Calculated properties

According to PBEsol+U, Gd2MoO6 [C2/c, No. 15] has an electronic dielectric constant of 5.12, a phonon contribution to the static permittivity of 14.8, a refraction index of 2.26, a double refraction of 0.092, a normal-incidence reflectance below the band gap of 0.150 and an optical polarizability of 16.1 Å³ per formula unit. At the DFT (r2SCAN) level, Hf3Fe8Zn [R3m, No. 160] shows a ρλ product along the least favorable axis of 20.7 ×10⁻¹⁶ Ω m² and a spin polarization P of the electric current of 44 %. According to DFT (r2SCAN), ScCo4Cu [F-43m, No. 216] has a real permittivity ε′ at 633 nm of -11 and an imaginary permittivity ε″ at 633 nm of 19. According to DFT (r2SCAN), ZrIr2Ga [I4/mmm, No. 139] has a ρ of 14.33 g cm⁻³, an average nearest-neighbor distance of 2.760 Å, a cell parameter a of 4.199 Å, a c-axis lattice parameter of 7.169 Å and a mean Zr-site bond distance (CN = 12) of 2.830 Å.